Task: estimate the PBE+D3(BJ) result for Al2In2SSe3 [P3m1].
Answer: volume of the unit cell 206.6 Å³ and number of formula units Z 1

Q: What does r2SCAN+rVV10 give for Sb2SiTe4 [R-3m]?
A: The unit cell volume (hexagonal axes, Z = 3) is 636.5 Å³.

Q: What does MACE-MPA-0 (machine-learned potential) give for Ir2B [Fm-3m]?
A: The volume of the conventional unit cell (12 atoms) is 149.3 Å³.

Task: estimate the DFT-r2SCAN result for cubic indium phosphide [F-43m].
Answer: unit cell volume (Z = 4) 205.9 Å³

Q: What does DFT (LDA) give for NiPtCoFe [Pmmm]?
A: The unit-cell volume is 46.19 Å³, the number of formula units Z is 1 and the volume per atom is 11.55 Å³.

Q: What does DFT-PBEsol give for Ti3Nb2ZrGe2Si [Amm2]?
A: The cell volume is 294.6 Å³, the number of formula units Z is 2 and the volume per atom is 16.36 Å³.

Q: What does SevenNet-l3i5 (machine-learned potential) give for Al6Ta3Hf3C10 [P-3m1]?
A: The unit cell volume (22 atoms) is 255.7 Å³.

Task: estimate the DFT-PBE result for Sr5Sb3O12 [P-1].
Answer: volume of the conventional unit cell (20 atoms) 296.2 Å³ and volume per atom 14.81 Å³

Task: estimate the PET-OMAD-S (machine-learned potential) result for RbPt2Se3 [R-3m].
Answer: volume of the unit cell (hexagonal axes, Z = 6) 957.5 Å³ and volume per atom 26.60 Å³

Q: What does vdW-DF3-opt1 give for GaAl2Ir2La2 [C2/m]?
A: The unit cell volume (14 atoms) is 286.7 Å³.

Task: estimate the DFT-r2SCAN result for Bi2CaF8 [I4/mmm].
Answer: unit cell volume 346.2 Å³ and number of atoms in the cell 22

Task: estimate the DFT-r2SCAN result for CuIn [P6/mmm].
Answer: cell volume (Z = 3) 110.1 Å³

Task: estimate the DFT-r2SCAN result for Rh12Y2Si7 [P-3].
Answer: volume of the unit cell 309.8 Å³ and number of formula units Z 1

Task: estimate the DFT-r2SCAN result for La2TaNb3Ir4 [C222].
Answer: cell volume V (20 atoms) 425.3 Å³

Task: estimate the optB86b-vdW result for H3Br3O2 [P1].
Answer: unit cell volume (8 atoms) 169.4 Å³

Task: estimate the DFT-r2SCAN result for Pd3Li2O7 [P3].
Answer: conventional cell volume (24 atoms) 280.3 Å³

Task: estimate the DFT-r2SCAN result for B4CN4 [R-3c].
Answer: unit cell volume (hexagonal axes) 3046 Å³ and number of atoms in the cell 324

Q: What does SevenNet-l3i5 (machine-learned potential) give for AuCu2Cl3 [P-3m1]?
A: The unit-cell volume (Z = 1) is 112.0 Å³.

Task: estimate the TPSS result for Sn2GeSi [R3m].
Answer: unit-cell volume (hexagonal axes) 344.8 Å³ and number of formula units Z 3

Q: What does DFT-PBEsol give for PtSeS [P21/c]?
A: The unit cell volume (Z = 4) is 258.7 Å³.

Q: What does DFT-r2SCAN give for PtCoLa2Ge4 [Amm2]?
A: The unit cell volume is 324.2 Å³, the number of atoms in the cell is 16 and the volume per atom is 20.26 Å³.

Q: What does DFT-r2SCAN give for Nb2AlScO8 [P2]?
A: The cell volume is 130.2 Å³, the number of atoms in the cell is 12 and the volume per atom is 10.85 Å³.

Q: What does r2SCAN+U+rVV10 give for WMn2O7 [P3c1]?
A: The cell volume V (Z = 6) is 600.6 Å³.

Task: estimate the r2SCANh result for W7TiNiCa7Sr16O48 [P1].
Answer: cell volume V 1090 Å³ and number of formula units Z 1

Task: estimate the PET-OMat-S (machine-learned potential) result for Ni2Co3Ru3 [Pmm2].
Answer: volume of the conventional unit cell (Z = 1) 96.05 Å³ and volume per atom 12.01 Å³

Q: What does DFT (LDA) give for Ru2Sc [Fd-3m]?
A: The unit cell volume is 374.5 Å³ and the number of atoms in the cell is 24.

Q: What does DFT-r2SCAN give for cesium silver bismuth chloride double perovskite [Fm-3m]?
A: The cell volume is 1266 Å³ and the number of formula units Z is 4.

Task: estimate the WC result for AlTl2KF6 [Fm-3m].
Answer: unit cell volume 645.0 Å³ and number of formula units Z 4

Task: estimate the DFT-PBEsol result for K2NaBP2 [C2/m].
Answer: unit cell volume (Z = 4) 631.6 Å³

Q: What does DFT-r2SCAN give for In2Co [Fddd]?
A: The unit cell volume (Z = 16) is 865.6 Å³.

Task: estimate the rigid-ion Morse (force field) result for cubic perovskite strontium metasilicate.
Answer: conventional cell volume 52.28 Å³ and number of formula units Z 1

Task: estimate the DFT-r2SCAN result for TaV [P4/nmm].
Answer: conventional cell volume 62.98 Å³ and number of atoms in the cell 4